Calculated properties

With r²SCAN+rVV10, we obtain for orthorhombic CsAsSeS5 (Pmn21) a unit cell volume of 466.6 Å³, a number of atoms in the cell of 16 and a volume per atom of 29.16 Å³.

Calculations on B20 CoSi (P213) with GFN1-xTB (tight binding) yield a cell volume (Z = 4) of 91.97 Å³ and a volume per atom of 11.50 Å³.